DFT (r2SCAN) gives NdAgAs2 (space group Pnma) a unit cell volume (16 atoms) of 350.6 Å³ and a volume per atom of 21.91 Å³.

SevenNet-l3i5+D3(BJ) (machine-learned potential) predicts that C4H4N6O5 (space group #14) has a conventional cell volume (76 atoms) of 726.6 Å³ and a volume per atom of 9.560 Å³.